Simulation summary

BaGd2S4 (#62), 600 K / r²SCAN+rVV10 / frequency at which the normalised accumulated lattice thermal conductivity reaches 50% 42 cm⁻¹ / frequency at which the normalised accumulated lattice thermal conductivity reaches 90% 102 cm⁻¹
CsAuHg (#51) / r2SCAN / shortest Au–Au bond length 2.69 Å / nearest-neighbour Au–Hg distance 3.00 Å / nearest-neighbour Cs–Au distance 3.61 Å